Calculations on RbNbO(SO4)2 (Pnma) with DFT (r2SCAN) yield a Vzz(Rb) of 2.90 ×10²¹ V/m², an EFG asymmetry parameter η at the Rb site of 0.26, an absolute value of the nuclear quadrupole coupling constant of rubidium of 9.36 MHz, a maximum rubidium nuclear quadrupole resonance (NQR) frequency of 4.73 MHz, a Vzz(Nb) of -5.26 ×10²¹ V/m² and an EFG asymmetry parameter η at the Nb site of 0.64.
With DFT (r2SCAN), we obtain for TiRuRhPt (Pmmm) a Vzz(Ti) of 0.54 ×10²¹ V/m², an EFG asymmetry parameter η at the Ti site of 0.46, an absolute value of the nuclear quadrupole coupling constant of titanium of 3.25 MHz, a maximum titanium nuclear quadrupole resonance (NQR) frequency of 0.680 MHz and an EFG asymmetry parameter η at the Ru site of 0.78.